Computed values

When orthorhombic Ag2BaScSe4 (space group I222, orthorhombic) is calculated with r2SCAN+rVV10, the silver 4d density of states at the Fermi energy per eV per silver atom is 0.20, the barium 5d density of states at the Fermi energy per eV per barium atom is 0.027, the scandium 3d density of states at the Fermi energy per eV per scandium atom is 0.14 and the selenium 4p density of states at the Fermi energy per eV per selenium atom is 0.35.
We ran r²SCAN on orthorhombic GeLa2N (space group Cmcm, orthorhombic) and found that its lanthanum 5d density of states at the Fermi energy per eV per lanthanum atom is 0.80, its lanthanum 4f density of states at the Fermi energy per eV per lanthanum atom is 0.055, its germanium 4s density of states at the Fermi energy per eV per germanium atom is 0.006, its germanium 4p density of states at the Fermi energy per eV per germanium atom is 0.14 and its nitrogen 2p density of states at the Fermi energy per eV per nitrogen atom is 0.039.
We ran r²SCAN on rhombohedral B6Co12Ho (space group R-3m, rhombohedral) and found that its holmium 5d density of states at the Fermi energy per eV per holmium atom is 0.26, its cobalt 3d density of states at the Fermi energy per eV per cobalt atom is 0.75 and its boron 2p density of states at the Fermi energy per eV per boron atom is 0.16.
When hexagonal Cd3Sc (space group P6_3/mmc, hexagonal) is calculated with r²SCAN, the scandium 3d density of states at the Fermi energy per eV per scandium atom is 1.49 and the cadmium 4d density of states at the Fermi energy per eV per cadmium atom is 0.012.
We ran r²SCAN on monoclinic Sb2Sc4SeTe (space group P2/m, monoclinic) and found that its scandium 3d density of states at the Fermi energy per eV per scandium atom is 0.86, its antimony 5s density of states at the Fermi energy per eV per antimony atom is 0.004, its antimony 5p density of states at the Fermi energy per eV per antimony atom is 0.081, its tellurium 5s density of states at the Fermi energy per eV per tellurium atom is 0.005, its tellurium 5p density of states at the Fermi energy per eV per tellurium atom is 0.070 and its selenium 4p density of states at the Fermi energy per eV per selenium atom is 0.055.
We ran r2SCAN+rVV10 on orthorhombic Bi3OSr6 (space group Cmc2_1, orthorhombic) and found that its strontium 4d density of states at the Fermi energy per eV per strontium atom is 0.43, its bismuth 6s density of states at the Fermi energy per eV per bismuth atom is 0.028, its bismuth 6p density of states at the Fermi energy per eV per bismuth atom is 0.092 and its oxygen 2p density of states at the Fermi energy per eV per oxygen atom is 0.033.
We ran r²SCAN on orthorhombic B4OsTb (space group Pbam, orthorhombic) and found that its terbium 5d density of states at the Fermi energy per eV per terbium atom is 0.14, its osmium 5d density of states at the Fermi energy per eV per osmium atom is 0.35 and its boron 2p density of states at the Fermi energy per eV per boron atom is 0.071.
When BaGe3 (space group P63/mmc) is calculated with r²SCAN, the barium 5d density of states at the Fermi energy per eV per barium atom is 0.26, the germanium 4s density of states at the Fermi energy per eV per germanium atom is 0.048 and the germanium 4p density of states at the Fermi energy per eV per germanium atom is 0.30.
When tetragonal Cr2NO5Sr2 (space group P4/mmm, tetragonal) is calculated with r2SCAN+U, the strontium 4d density of states at the Fermi energy per eV per strontium atom is 0.046, the chromium 3d density of states at the Fermi energy per eV per chromium atom is 0.69, the oxygen 2p density of states at the Fermi energy per eV per oxygen atom is 0.27 and the nitrogen 2p density of states at the Fermi energy per eV per nitrogen atom is 0.040.
When monoclinic Bi3CaO14Ru4 (space group C2, monoclinic) is calculated with r²SCAN, the calcium 3d density of states at the Fermi energy per eV per calcium atom is 0.007, the bismuth 6s density of states at the Fermi energy per eV per bismuth atom is 0.021, the bismuth 6p density of states at the Fermi energy per eV per bismuth atom is 0.098, the ruthenium 4d density of states at the Fermi energy per eV per ruthenium atom is 0.79 and the oxygen 2p density of states at the Fermi energy per eV per oxygen atom is 0.079.
When hexagonal CoNb4S8 (space group P6_3/mmc, hexagonal) is calculated with r²SCAN, the cobalt 3d density of states at the Fermi energy per eV per cobalt atom is 0.28, the niobium 4d density of states at the Fermi energy per eV per niobium atom is 0.69 and the sulfur 3p density of states at the Fermi energy per eV per sulfur atom is 0.12.
We ran r²SCAN on TiFePt6 (space group P4/mmm) and found that its titanium 3d density of states at the Fermi energy per eV per titanium atom is 0.16, its iron 3d density of states at the Fermi energy per eV per iron atom is 0.28 and its platinum 5d density of states at the Fermi energy per eV per platinum atom is 0.53.
We ran r²SCAN on tetragonal Al3MnRu4 (space group P4/mmm, tetragonal) and found that its manganese 3d density of states at the Fermi energy per eV per manganese atom is 0.23, its ruthenium 4d density of states at the Fermi energy per eV per ruthenium atom is 0.86 and its aluminum 3p density of states at the Fermi energy per eV per aluminum atom is 0.12.
We ran r²SCAN on tetragonal Al4Au3PtY2 (space group P-4m2, tetragonal) and found that its yttrium 4d density of states at the Fermi energy per eV per yttrium atom is 0.80, its platinum 5d density of states at the Fermi energy per eV per platinum atom is 0.32, its gold 5d density of states at the Fermi energy per eV per gold atom is 0.090 and its aluminum 3p density of states at the Fermi energy per eV per aluminum atom is 0.36.
We ran r²SCAN on CoNi7 (space group Fm-3m) and found that its cobalt 3d density of states at the Fermi energy per eV per cobalt atom is 1.05 and its nickel 3d density of states at the Fermi energy per eV per nickel atom is 0.90.
We ran r²SCAN on tetragonal MnRh4 (space group I4/m, tetragonal) and found that its manganese 3d density of states at the Fermi energy per eV per manganese atom is 0.51 and its rhodium 4d density of states at the Fermi energy per eV per rhodium atom is 1.21.